Simulation summary

Compound & Symmetry & Functional & Interband ε2 (3 eV) & Interband ε2 (5 eV) \\
\hline
Ag$_9$In$_4$ & #215 & r2SCAN & 7.7 & 2.8 \\